HSE06 run on Sr3AtO7 (Cm) finished: size of the largest magnetic moment inside any oxygen atomic sphere = 0.85 μB
r2SCAN run on tetragonal Zn4CuHf (P4/mmm, No. 123) finished: mean atomic volume = 14.6 Å³ per atom
r²SCAN+U run on Cr2O5 (Pmmn) finished: B0 = 45 GPa
r2SCAN run on orthorhombic AlNi3Y3 (Cmcm, No. 63) finished: plasma energy = 3.03 eV, r.m.s. Fermi speed = 2.95 ×10⁵ m/s, product of electrical resistivity ρ and carrier mean free path λ = 17.7 ×10⁻¹⁶ Ω m², smallest principal plasma frequency = 2.48 eV, maximum Drude plasma frequency = 3.83 eV, best-axis ρλ = 12.7 ×10⁻¹⁶ Ω m²